crystal, method, remark, electron injection barrier [eV], hole injection barrier [eV]
"orthorhombic NbB(001)/orthorhombic La3TaO7(001) Schottky contact, coincidence cell 2", r²SCAN+rVV10 with HSE06 band edges, this method failed a lab check: a barrier's change between two metals on one substrate, 1.39, 3.54
TiSi2(010) [Cmcm]/orthorhombic GeAsSe(001) Schottky contact, r²SCAN+rVV10 with HSE06 band edges, this method failed a lab check: a barrier's change between two metals on one substrate, 0.72, 1.56